First-principles data

| Formula | Symmetry | Theory | Result |
|---|---|---|---|
| CuInP₂Se₆ | P3̄1c, trigonal | r2SCAN+rVV10 | elastic constant (C11) 83.8 GPa; elastic constant (C12) 46.3 GPa; elastic constant (C13) 9.4 GPa; elastic constant (C33) 32.0 GPa; elastic constant (C44) 7.6 GPa; elastic constant (C15) -1.2 GPa |
| Sc3AsTe2 | C2/c | r²SCAN | elastic constant (C11) 121 GPa; elastic constant (C12) 38.4 GPa; elastic constant (C13) 50.0 GPa; elastic constant (C22) 131 GPa; elastic constant (C23) 51.9 GPa; elastic constant (C33) 114 GPa |
| Pb(VO)₂(PO₄)₂ | P2₁/c, monoclinic | r2SCAN+U | elastic constant (C11) 178 GPa; elastic constant (C12) 56.0 GPa; elastic constant (C13) 51.5 GPa; elastic constant (C22) 93.3 GPa; elastic constant (C23) 70.1 GPa; elastic constant (C33) 112 GPa |
| LaTiTaO6 | C2 | r²SCAN | elastic constant (C11) 177 GPa; elastic constant (C12) 67.3 GPa; elastic constant (C13) 101 GPa; elastic constant (C22) 226 GPa; elastic constant (C23) 129 GPa; elastic constant (C33) 237 GPa |
| MgAl₂Te₃Se | P1, triclinic | r2SCAN+rVV10 | elastic constant (C24) 2.9 GPa; elastic constant (C25) 0.5 GPa; elastic constant (C26) 1.3 GPa; elastic constant (C34) 2.8 GPa; elastic constant (C35) -2.9 GPa; elastic constant (C36) 0.2 GPa |
| intermetallic MgAgAu | Imm2, orthorhombic | r²SCAN | elastic constant (C44) 52.3 GPa; elastic constant (C55) 37.2 GPa; elastic constant (C66) 60.9 GPa |
| intermetallic Mg₈ZnGa₂ | C2/m, monoclinic | r²SCAN | elastic constant (C44) 29.2 GPa; elastic constant (C55) 11.7 GPa; elastic constant (C66) 22.6 GPa; elastic constant (C15) -8.0 GPa; elastic constant (C25) 2.5 GPa; elastic constant (C35) 3.5 GPa |
| Ca₂P₂O₇ | C2/m, monoclinic | r²SCAN | elastic constant (C46) 25.2 GPa |
| CaB₂O₄-I | - | r²SCAN | elastic constant (C11) 191 GPa; elastic constant (C12) 67.8 GPa; elastic constant (C13) 66.7 GPa; elastic constant (C22) 279 GPa; elastic constant (C23) 22.3 GPa; elastic constant (C33) 84.0 GPa |
| scandium iron germanide (Sc₃Fe₂Ge₄) | P1̄, triclinic | r²SCAN | elastic constant (C44) 53.5 GPa; elastic constant (C55) 60.9 GPa; elastic constant (C66) 84.9 GPa; elastic constant (C14) 7.0 GPa; elastic constant (C15) 0.8 GPa; elastic constant (C16) -6.2 GPa |
| Al₂SnOCl₆ | P2₁/c, monoclinic | r2SCAN+rVV10 | elastic constant (C44) 3.0 GPa; elastic constant (C55) 7.4 GPa; elastic constant (C66) 6.4 GPa; elastic constant (C15) 1.6 GPa; elastic constant (C25) 0.2 GPa; elastic constant (C35) -1.4 GPa |
| calcium scandium hafnium oxide (Ca₂ScHfO₆) | P2₁/c, monoclinic | r²SCAN | elastic constant (C11) 233 GPa; elastic constant (C12) 93.4 GPa; elastic constant (C13) 117 GPa; elastic constant (C22) 257 GPa; elastic constant (C23) 118 GPa; elastic constant (C33) 195 GPa |
| Y6GeAs2S3 | C2/m | r²SCAN | elastic constant (C44) 81.9 GPa; elastic constant (C55) 48.7 GPa; elastic constant (C66) 47.5 GPa; elastic constant (C15) 17.0 GPa; elastic constant (C25) -8.1 GPa; elastic constant (C35) -5.5 GPa |
| CaY2SnN | P4/mmm | r²SCAN | elastic constant (C11) 182 GPa; elastic constant (C12) 47.8 GPa; elastic constant (C13) 39.4 GPa; elastic constant (C33) 143 GPa; elastic constant (C44) 61.2 GPa; elastic constant (C66) 66.6 GPa |
| SrGeSe₃ | C2/m, monoclinic | r2SCAN+rVV10 | elastic constant (C11) 47.8 GPa; elastic constant (C12) 23.9 GPa; elastic constant (C13) 28.1 GPa; elastic constant (C22) 75.0 GPa; elastic constant (C23) 27.9 GPa; elastic constant (C33) 47.0 GPa |
| SrSnTeO6 | P-31c | r²SCAN | elastic constant (C11) 229 GPa; elastic constant (C12) 109 GPa; elastic constant (C13) 53.5 GPa; elastic constant (C33) 103 GPa; elastic constant (C44) 42.0 GPa; elastic constant (C15) 15.4 GPa |
| intermetallic BaCa₂Ga | Cmcm, orthorhombic | r²SCAN | elastic constant (C11) 45.9 GPa; elastic constant (C12) 8.1 GPa; elastic constant (C13) 18.5 GPa; elastic constant (C22) 33.3 GPa; elastic constant (C23) 15.1 GPa; elastic constant (C33) 25.3 GPa |
| intermetallic IrPd₃Al₄ | P4/mmm, tetragonal | r²SCAN | elastic constant (C11) 277 GPa; elastic constant (C12) 130 GPa; elastic constant (C13) 171 GPa; elastic constant (C33) 203 GPa; elastic constant (C44) 104 GPa; elastic constant (C66) 95.7 GPa |
| intermetallic V₃IrPt₂ | Imma, orthorhombic | r²SCAN | elastic constant (C44) 171 GPa; elastic constant (C55) 235 GPa; elastic constant (C66) 168 GPa |
| BaGeO₃ | C2/c, monoclinic | r²SCAN | elastic constant (C11) 141 GPa; elastic constant (C12) 62.3 GPa; elastic constant (C13) 62.4 GPa; elastic constant (C22) 108 GPa; elastic constant (C23) 61.0 GPa; elastic constant (C33) 81.2 GPa |
| Ta2Nb4Mo | P-1 | r²SCAN | elastic constant (C44) 36.9 GPa; elastic constant (C55) 55.6 GPa; elastic constant (C66) 54.5 GPa; elastic constant (C14) -3.0 GPa; elastic constant (C15) -2.2 GPa; elastic constant (C16) 1.3 GPa |
| LiCrP₂O₇ | P2₁, monoclinic | r2SCAN+U | elastic constant (C46) -16.5 GPa |
| La3Pd2PtIn3 | P-62m | r²SCAN | elastic constant (C11) 111 GPa; elastic constant (C12) 59.7 GPa; elastic constant (C13) 79.5 GPa; elastic constant (C33) 98.0 GPa; elastic constant (C44) 36.5 GPa |
| magnesium zinc silicide (Mg₂ZnSi₂) | P1̄, triclinic | r²SCAN | elastic constant (C24) -18.8 GPa; elastic constant (C25) 1.1 GPa; elastic constant (C26) -1.9 GPa; elastic constant (C34) 13.0 GPa; elastic constant (C35) 7.0 GPa; elastic constant (C36) -2.3 GPa |